Computed values

| compound | space group | case | theory | tensile surface stress averaged over directions [N/m] |
|---|---|---|---|---|
| Sr-Zn-In compound Sr3Zn3In | Cmcm | (010) surface, terminated by 2 Sr, with Zn beneath | r²SCAN | 0.8 |
| Cu2AlS3 | Imm2 | (010) surface, ending in CuS over AlS | r²SCAN | 0.2 |
| Bi2Te2O7(001) surface | C2/m | terminated by a half layer of O, with Te beneath | r²SCAN | -0.4 |
| Nb-Rh-Pt compound NbRhPt4 | Cmmm | (010) surface, terminated by 2 Pt, with NbRh beneath | r²SCAN | 1.1 |
| SrLaGa4 | P6/mmm | (10-12) surface, ending in Ga over Ga and SrLa | r²SCAN | 0.6 |
| TbIr4B4 | P42/n | (100) surface, ending in half a plane of Tb over Ir | r²SCAN | -0.2 |
| BiMoO4F(11-1) surface | C2/m | O-terminated, with Mo, O and 2 O beneath | r²SCAN | 0.1 |
| ScSe2 (scandium selenide) | C2/m | (001) surface, Se-terminated, with ScSe beneath | r²SCAN | 0.3 |
| LaNiSi2 (lanthanum nickel silicide) | Cmcm | (110) surface, La-terminated, with Si beneath | r²SCAN | 1.7 |
| type-I clathrate Ba4Au3Si20(110) surface | - | terminated by a half layer of BaAu, with Si beneath | r²SCAN | -0.3 |
| thallium pyrovanadate(0001) surface | P-3m1 | Tl-terminated, with 3 O beneath | r²SCAN | 0.5 |
| KSi2P3(001) surface | C2/c | P-terminated, with K beneath | r²SCAN | 0.3 |